Calculations on Ag2 Fr2 Po4 Zr1 (space group C222, orthorhombic) with r2SCAN+rVV10 yield an electrons per atom (filled shells, Zr 4d) of 2.9, a band centre from the valence band top (filled shells, Zr 4d) of -1.86 eV, an electrons per atom (filled shells, Ag 4d) of 9.8, a band centre from the valence band top (filled shells, Ag 4d) of -4.03 eV, an electrons per atom (filled shells, Po 6p) of 4.7 and a band centre from the valence band top (filled shells, Po 6p) of -1.89 eV.
Calculations on C$_{4}$H$_{4}$ClNOS (space group P2$_{1}$/c, monoclinic) with r2SCAN+rVV10 yield an electrons per atom (filled shells, C 2p) of 2.6, a band centre from the valence band top (filled shells, C 2p) of -5.41 eV, an electrons per atom (filled shells, H 1s) of 0.6, a band centre from the valence band top (filled shells, H 1s) of -5.58 eV, an electrons per atom (filled shells, O 2p) of 4.7 and a band centre from the valence band top (filled shells, O 2p) of -3.12 eV.
Calculations on Bi2 Ge2 Y5 (space group Cmce, orthorhombic) with r2SCAN+rVV10 yield an electrons per atom (filled shells, Bi 6s) of 1.6, a band centre from the Fermi level (filled shells, Bi 6s) of -11.35 eV, an electrons per atom (filled shells, Bi 6p) of 3.8 and a band centre from the Fermi level (filled shells, Bi 6p) of -2.84 eV.
With r2SCAN+rVV10, we obtain for At4 Sn1 Sr4 (space group C2/m, monoclinic) an electrons per atom (filled shells, Sn 5s) of 1.7, a band centre from the valence band top (filled shells, Sn 5s) of -6.41 eV, an electrons per atom (filled shells, Sn 5p) of 4.6, a band centre from the valence band top (filled shells, Sn 5p) of -0.81 eV, an electrons per atom (filled shells, At 6p) of 5.7 and a band centre from the valence band top (filled shells, At 6p) of -4.22 eV.
With r²SCAN, we obtain for B1 N1 U1 (space group Cmcm, orthorhombic) an electrons per atom (filled shells, U 6d) of 2.1, a band centre from the Fermi level (filled shells, U 6d) of -4.02 eV, an electrons per atom (filled shells, U 5f) of 2.8, a band centre from the Fermi level (filled shells, U 5f) of -1.12 eV, an electrons per atom (filled shells, B 2p) of 2.0 and a band centre from the Fermi level (filled shells, B 2p) of -4.43 eV.
Calculations on intermetallic Ba$_{4}$InSn (space group C2/c, monoclinic) with r²SCAN yield an electrons per atom (filled shells, Sn 5s) of 1.8, a band centre from the Fermi level (filled shells, Sn 5s) of -6.46 eV, an electrons per atom (filled shells, Sn 5p) of 4.3 and a band centre from the Fermi level (filled shells, Sn 5p) of -1.08 eV.
Calculations on Ag3 S1 Te2 (space group Cmcm, orthorhombic) with r2SCAN+rVV10 yield an electrons per atom (filled shells, S 3p) of 4.9 and a band centre from the Fermi level (filled shells, S 3p) of -3.05 eV.
With r²SCAN, we obtain for Y2Ti3Ge4 (space group P21/c) an electrons per atom (filled shells, Ge 4p) of 3.1 and a band centre from the Fermi level (filled shells, Ge 4p) of -2.73 eV.
Calculations on YPSe2S2 (space group P-1) with r2SCAN+rVV10 yield an electrons per atom (filled shells, Y 4d) of 1.7, an electrons per atom (filled shells, P 3p) of 2.9, an electrons per atom (filled shells, Se 4p) of 4.4, a band centre from the valence band top (filled shells, Se 4p) of -2.01 eV, an electrons per atom (filled shells, S 3p) of 4.6 and a band centre from the valence band top (filled shells, S 3p) of -2.84 eV.
With r2SCAN+U, we obtain for F2 O1 Pu1 (space group C2/c, monoclinic) an electrons per atom (filled shells, F 2p) of 5.5 and a band centre from the valence band top (filled shells, F 2p) of -3.77 eV.
Calculations on TiVGe (titanium vanadium germanide) (space group I4/mmm, tetragonal) with r²SCAN yield an electrons per atom (filled shells, Ti 3d) of 3.0, a band centre from the Fermi level (filled shells, Ti 3d) of -1.62 eV, an electrons per atom (filled shells, V 3d) of 4.0, a band centre from the Fermi level (filled shells, V 3d) of -1.66 eV, an electrons per atom (filled shells, Ge 4s) of 1.4 and a band centre from the Fermi level (filled shells, Ge 4s) of -9.29 eV.
Calculations on copper iron tin selenide (space group I$\bar{4}$2m, tetragonal) with r²SCAN yield an electrons per atom (filled shells, Cu 3d) of 9.8, a band centre from the valence band top (filled shells, Cu 3d) of -2.02 eV, an electrons per atom (filled shells, Fe 3d) of 6.4, a band centre from the valence band top (filled shells, Fe 3d) of -3.18 eV, an electrons per atom (filled shells, Sn 5s) of 1.4 and a band centre from the valence band top (filled shells, Sn 5s) of -8.23 eV.
With r2SCAN+rVV10, we obtain for Au1 Po2 Rb1 (space group P4/mbm, tetragonal) an electrons per atom (filled shells, Rb 4p) of 6.0, a band centre from the valence band top (filled shells, Rb 4p) of -11.35 eV, an electrons per atom (filled shells, Au 5d) of 9.5, a band centre from the valence band top (filled shells, Au 5d) of -4.34 eV, an electrons per atom (filled shells, Po 6p) of 4.5 and a band centre from the valence band top (filled shells, Po 6p) of -1.95 eV.
Calculations on C$_{6}$H$_{10}$Cl$_{2}$N$_{2}$ (space group C2/c, monoclinic) with r2SCAN+rVV10 yield an electrons per atom (filled shells, C 2p) of 2.8, a band centre from the valence band top (filled shells, C 2p) of -4.36 eV, an electrons per atom (filled shells, H 1s) of 0.6, a band centre from the valence band top (filled shells, H 1s) of -6.23 eV, an electrons per atom (filled shells, N 2p) of 3.9 and a band centre from the valence band top (filled shells, N 2p) of -7.54 eV.
Calculations on intermetallic La$_{3}$PtAg$_{2}$ (space group Cmmm, orthorhombic) with r²SCAN yield an electrons per atom (filled shells, La 5d) of 2.2, a band centre from the Fermi level (filled shells, La 5d) of -2.08 eV, an electrons per atom (filled shells, La 4f) of 0.2, a band centre from the Fermi level (filled shells, La 4f) of -1.93 eV, an electrons per atom (filled shells, Pt 5d) of 8.9 and a band centre from the Fermi level (filled shells, Pt 5d) of -3.42 eV.
With r2SCAN+rVV10, we obtain for K$_{2}$BiPuSe$_{4}$ (potassium bismuth plutonium selenide) (space group P2/m, monoclinic) an electrons per atom (filled shells, Pu 5f) of 5.3, a band centre from the valence band top (filled shells, Pu 5f) of -0.60 eV, an electrons per atom (filled shells, Se 4p) of 4.8 and a band centre from the valence band top (filled shells, Se 4p) of -2.36 eV.